| Crystal | Space group | System | Theory | Remark | Result | measured |
|---|---|---|---|---|---|---|
| Cd2Si2P3Sb | #5 | - | GW (G0W0 from HSE06) | - | calculated minimum direct band gap 1.550 eV | - |
| LiGeBiTe3 | P3m1 | (11-20) surface, 6.4 Å film | hybrid DFT (HSE06) | - | calculated minimum direct band gap 1.141 eV | - |
| RbNaMg2As2 | #99 | - | TPSS | - | calculated minimum direct band gap 0.995 eV | - |
| Ga3In2P4Sb | #44 | - | DFT (LDA) | doubtful: the gap is so narrow that the bands may be crossed or inverted | calculated minimum direct band gap 0.098 eV | - |
| MoSSe | #156 | - | DFT (r2SCAN) | - | calculated minimum direct band gap 1.047 eV | - |
| Ba3BSbO3 | #194 | same cell size and shape as Sr3BSbO3 | DFT-PBEsol | - | calculated minimum direct band gap 1.452 eV | - |
| (11-20) BeZnS2 surface | #8 | 5.4 Å slab | WC | - | calculated minimum direct band gap 2.675 eV | - |
| Al4P3As | #160 | - | hybrid DFT (HSE06) | - | calculated minimum direct band gap 3.029 eV | - |
| In5Ga3Te4Se4 | Cm | - | HSE06+D3(BJ) | - | calculated minimum direct band gap 0.915 eV; hole effective mass (harmonic mean over directions) 0.341 mₑ | - |
| AsSe | #14 | under uniaxial strain of -2% in the [010] direction | HSE06+D3(BJ) | - | calculated minimum direct band gap 2.110 eV | - |
| AlIn3N4 | #38 | - | TPSSh | - | calculated minimum direct band gap 1.045 eV | - |
| C8H9NOS | P-1 | at 1.5 GPa | HSE06+D3 | - | calculated minimum direct band gap 4.519 eV; hole effective mass (harmonic mean over directions) 2.288 mₑ | - |
| CdHg2Zn2Se5 | #160 | +2.4% equibiaxial strain in (0001) | r2SCAN+D4 | - | calculated minimum direct band gap 0.319 eV | - |
| LiYTi2O6 | #146 | same cell size and shape as LiScTi2O6 | DD-RSH-CAM | - | calculated minimum direct band gap 6.019 eV | - |
| Ca2AlVO6 | #225 | - | PBE0-1/3 | - | calculated minimum direct band gap 4.087 eV | - |
| LiNbRhIn | #216 | - | rSCAN | - | calculated minimum direct band gap 1.114 eV | - |
| CsCl-type CsBr | #221 | -0.8% equibiaxial strain in (110) | GW (G0W0 from r2SCAN) | - | calculated minimum direct band gap 6.990 eV | unstrained CsBr (CsCl type, Pm-3m): band gap 7.3 eV (mostly low-temperature values) |
| InB3N4 | #38 | - | DD-RSH-CAM | - | calculated minimum direct band gap 2.094 eV | - |
| MgCdZn3S5 | #160 | - | HLE17 | - | calculated minimum direct band gap 2.802 eV | - |
| LaAuSeSO8 | #156 | - | WC | - | calculated minimum direct band gap 1.670 eV | - |
| (0 0 1) RbSb surface | #19 | 19.1 Å slab | hybrid DFT (HSE06) | - | calculated minimum direct band gap 1.238 eV | bulk RbSb (P212121): band gap 0.88 eV |
| CuPt-ordered Ga2PAs | - | under an applied pressure of 1.5 GPa | GLLB-SC | - | calculated minimum direct band gap 1.933 eV | GaP0.5As0.5 (alloy, F-43m): smallest direct gap 2.04 eV (polycrystal, 1e+17 carriers per cm³, 300 K, electroreflectance) |
| CsMg2Hg2As3 | Pmmm | - | vdW-DF | - | calculated minimum direct band gap 0.258 eV | - |
| C6N6O3 | #4 | - | r2SCAN-L | - | calculated minimum direct band gap 2.864 eV | - |